Computed values

DFT-r2SCAN predicts that K2NpPuO6 [Fm-3m] has a nearest neighbours (Np–O) of 2.07 Å, a nearest neighbours (Pu–O) of 2.21 Å and a nearest neighbours (K–O) of 3.03 Å.
DFT-r2SCAN gives C3In2N3Ti8 [P-3m1, No. 164] a unscreened plasma energy of free electrons of 2.22 eV, a least unscreened plasma energy over polarisations of 1.49 eV, a lowest plasmon of 13.15 eV, a plasmonic quality −ε1/ε2 at 633 nm of 0.00, a sunlight absorbed by an opaque piece of 45 % and a daylight through a 10 nm film of 24 %.
r²SCAN+rVV10 gives Bi3CaMg3 [R-3, No. 148] a states at the Fermi level per eV per atom of its element (Ca 3d) of 0.19, a states at the Fermi level per eV per atom of its element (Bi 6s) of 0.008 and a states at the Fermi level per eV per atom of its element (Bi 6p) of 1.01.
DFT-r2SCAN predicts that EuGdH6Na [P3, No. 143] has a magnetic moment of 1.56 μB/atom.
r²SCAN with spin–orbit coupling gives holes in AlSiY [Cmcm, No. 63] (remark: The undoped crystal's own electrons and holes change the coefficient by 10 μV/K or more up to 10²¹ per cm³ at 300 K, up to 10²¹ at 600 K and up to 10²¹ at 900 K, and the second set's often at heavier doping and lower temperature too. Those values hang on the overlap, and on giving electrons and holes the same relaxation time. r2SCAN can close a real gap) a highest power factor over relaxation time (300 K) of 0.70 ×10¹⁰ W/(m K² s), a highest power factor over relaxation time (600 K) of 2.0 ×10¹⁰ W/(m K² s) and a highest power factor over relaxation time (900 K) of 3.2 ×10¹⁰ W/(m K² s).
DFT-r2SCAN predicts that BaO8Si3Zn [P-1, No. 2] (T/K = 300) has a frequency below which heat is carried in 100 nm grains (50%) of 57 cm-1 and a frequency below which heat is carried in 100 nm grains (90%) of 353 cm-1.
DFT-r2SCAN gives CdSe2Zn [I-42d, No. 122] a powder d of 23.3 pm/V, a largest d with pump and harmonic polarised alike of 31.8 pm/V and a Miller ratio of 0.141 pm/V.
r²SCAN+rVV10 gives Ag2BiGeSe4 [Pmn21, No. 31] a states at the Fermi level of 0.23 per eV per atom.